Crystal  Space group  Theory  Result
LaPt₅P  #123  DFT-r2SCAN  cell volume (7 atoms) 121.0 Å³
CaMg₂Sb₂  #164  DFT-PBEsol  conventional cell volume (5 atoms) 139.3 Å³; volume per atom 27.86 Å³
ordered ZnSnP₁.₅Sb₀.₅  #5  DFT-r2SCAN  unit-cell volume 393.3 Å³; number of atoms in the cell 16; volume per atom 24.58 Å³
Ti₂Sn  #194  vdW-DF3-opt2  volume of the conventional unit cell (Z = 2) 108.0 Å³